Calculated properties

Within r²SCAN, UV<sub>2</sub>Si<sub>2</sub>C (P4/mmm, #123) is found to have a largest local moment of 1.86 μ_B, a magnetic polarization J of 0.00 T, a magnitude of the spin polarisation of the Fermi-level density of states of 0.0 % and an energy by which FM order is favored over the best competing order of -51 meV per magnetic atom. LiMnO<sub>4</sub> (Cmcm, #63) was studied in r²SCAN (remark: without LO-TO splitting), where its highest phonon wavenumber at q = 0 (without LO–TO splitting) equals 1019 1/cm. Within PBE0, Al4SbAs3 (P-43m) is found to have a calculated band gap of 2.05 eV. In the lab, AlTi (γ, P4/mmm) shows a bulk modulus of 110 GPa (298 K). Within r²SCAN, AlTi (P63/mmc) is found to have a bulk modulus B<sub>0</sub> of 113 GPa. Within r²SCAN, Na<sub>3</sub>VS<sub>4</sub> (I-43m, #217) is found to have a high-frequency dielectric constant of 5.36, a lowest optical phonon frequency of 74 1/cm, a highest zone-centre vibrational frequency including the LO shift of 494 1/cm and a frequency of Na vibrating in phase with its periodic images of 142 1/cm. PaIrAl (P-62m, #189) was studied in r²SCAN, where its volume per atom equals 19.2 A^3/atom. In the lab, RbBr (Fm-3m) shows a band gap of 7.4 eV (rocksalt). rock-salt RbBr (Fm-3m, #225) was studied in PBE, where its calculated smallest valence-to-conduction band separation at the same k-point equals 4.19 eV. Within r²SCAN, Os<sub>2</sub>Al<sub>2</sub>Si (I4/mmm, #139) is found to have a density of 11.58 g cm⁻³, an energy of cohesion of 6.08 eV/atom and a DOS at the Fermi level of 0.04 per eV per atom.